[GGA-PBEsol] AuAsTe4 in C2/m, No. 12, +1.5% [100] uniaxial strain: longest Au–X distance (X = first-shell neighbor) = 2.844 Å, strain averaged over the two transverse directions = -0.582 %
[r²SCAN] CaHN in Pnma, No. 62: electron effective mass = 0.67 mₑ
[r²SCAN with HSE06 band edges] Y2SiO5 in P21/c, No. 14, Mg substitutional on Y (Mg_Y), site multiplicity 4, Wyckoff letter e, coordinates 0.03 0.13 0.23 (remark: further charges may be stable): E_ZPL (electron capture, initial charge 0) = 5.28 eV, relaxation energy for electron capture in charge state 0 = 1.58 eV, average phonon energy for electron capture in charge state 0 = 69 meV, S (Huang–Rhys, lower bound) for e⁻ capture at q = 0 = 23.0, classical barrier for nonradiative electron capture in the 0 charge state = 2.17 eV, emission peak energy for radiative electron capture in charge state 0 = 3.70 eV
[r²SCAN] ScInSe3 in Cmc21, No. 36: r2SCAN band gap without spin-orbit coupling = 0.94 eV